[r²SCAN] Ti2W2AlC3 (space group P63/mmc): formation energy = -0.47 eV/atom